Simulation summary

ordered Cd0.25Hg0.25Zn0.5Te (Cm, monoclinic) / GGA-PBEsol / lowest optical phonon at the zone centre (negative if imaginary) 24.50 cm⁻¹
ordered Cs0.5Rb0.5AuTeSe2 (C2, monoclinic), +1% uniaxial deformation along [100] / r²SCAN / lowest optical phonon at the zone centre (negative if imaginary) 14.52 cm⁻¹ / mean electronic relative permittivity 6.465 / long-wavelength refractive index (mean over directions) 2.543
ordered Sc0.5Ga0.5N (Cmmm, orthorhombic) / GGA-PBEsol / lowest optical phonon at the zone centre (negative if imaginary) 41.06 cm⁻¹
AgYOS (R-3m, rhombohedral) / SevenNet-l3i5 (machine-learned potential) / lowest optical phonon at the zone centre (negative if imaginary) 63.71 cm⁻¹
Al2InW (I4/mmm, tetragonal) / HSE / lowest optical phonon at the zone centre (negative if imaginary) 87.72 cm⁻¹
Nb2TeSe3 (P3m1) / r2SCAN+D3(BJ) / lowest optical phonon at the zone centre (negative if imaginary) 25.14 cm⁻¹
Nb3V2Cr (Cmmm), +3.6% biaxial strain in the (001) plane, other dimensions held / PET-MAD-S 1.6 (machine-learned potential) / lowest optical phonon at the zone centre (negative if imaginary) 119.7 cm⁻¹
AlMn2B2 MAB phase / MACE-MPA-0 (machine-learned potential) / lowest optical phonon at the zone centre (negative if imaginary) 189.7 cm⁻¹
Lu2Ge2O7 (Fd-3m, cubic), at the lattice parameters of Lu2Si2O7 / r²SCAN / lowest optical phonon at the zone centre (negative if imaginary) 78.73 cm⁻¹ / mean electronic relative permittivity 4.014 / long-wavelength refractive index (mean over directions) 2.003 / birefringence (extraordinary less ordinary index) 0.000
Co2C (Pnnm, orthorhombic), -2.4% uniaxial deformation along [100] / MACE-MPA-0 (machine-learned potential) / lowest optical phonon at the zone centre (negative if imaginary) 94.29 cm⁻¹
ordered Ge0.375Si0.625 (R3m, rhombohedral), +0.8% uniaxial deformation along [0001] / GFN1-xTB (tight binding) / lowest optical phonon at the zone centre (negative if imaginary) 52.44 cm⁻¹
ordered AlP0.75As0.25 (Pmm2, orthorhombic) / PET-OMat-S (machine-learned potential) / lowest optical phonon at the zone centre (negative if imaginary) 97.78 cm⁻¹ / mean lattice thermal conductivity at 300 K 42.42 W/(m K) / mean lattice thermal conductivity at 300 K with a single isotope of each element 42.42 W/(m K)